DFT results

Within MACE-MPA-0 (machine-learned potential), VAg3 (space group Pm-3m) is found to have a unit cell volume of 70.68 Å³ and a number of formula units Z of 1.
Within MACE-MPA-0 (machine-learned potential), AlB2-type VB2 is found to have a unit cell volume of 23.48 Å³ and a number of formula units Z of 1.
OsSb6O12 (space group R-3) was studied in optPBE-vdW, where its unit cell volume (hexagonal axes, 57 atoms) equals 887.3 Å³.
CaC (space group C2/m) was studied in vdW-DF-cx, where its unit cell volume (8 atoms) equals 173.8 Å³.
Within PET-OMat-S (machine-learned potential), C15b Laves phase MgSnCu4 is found to have a unit cell volume (Z = 4) of 352.6 Å³.
Within rVV10, C18H10Cl2N2 (space group P2_1/c) is found to have a unit cell volume (Z = 2) of 646.0 Å³.
Within HSE06, Cs2HfS3 (space group Cmcm) is found to have a unit cell volume of 816.2 Å³, a number of formula units Z of 4 and a volume per atom of 34.01 Å³.
IrRhCoNi (space group R3m) was studied in PBEsol, where its unit cell volume (hexagonal axes) equals 148.2 Å³ and its number of atoms in the cell equals 12.
HfTa2NbC4 (space group Cmmm) was studied in r²SCAN+rVV10, where its unit cell volume equals 182.3 Å³ and its number of atoms in the cell equals 16.
Within HSEsol, Y2O3 (space group R-3c) is found to have a unit cell volume (hexagonal axes, 30 atoms) of 424.4 Å³ and a volume per atom of 14.15 Å³.
Pb2ZrNbO6 (space group I4mm) was studied in SevenNet-l3i5 (machine-learned potential), where its unit cell volume (Z = 2) equals 291.5 Å³.
Within PBEsol, ordered Sn1.5Ge1.5N4 (space group Pm) is found to have a unit cell volume (14 atoms) of 201.2 Å³ and a volume per atom of 14.37 Å³.
Sr2Ag3Sn5 (space group Ibam) was studied in r²SCAN, where its unit cell volume (Z = 4) equals 1060 Å³.
Ca2Cu3 (space group Cmcm) was studied in r²SCAN, where its unit cell volume (Z = 4) equals 422.2 Å³.
Hg3SeS2 (space group Cmc21) was studied in r²SCAN+rVV10, where its unit cell volume (Z = 4) equals 640.8 Å³.
Within MACE-MPA-0+D3(BJ) (machine-learned potential), CuC2N3 (space group Cmcm) (remark: doubtful: it relaxed to a cell whose proportions differ from the given one's by over 8%) is found to have a unit cell volume (24 atoms) of 306.9 Å³.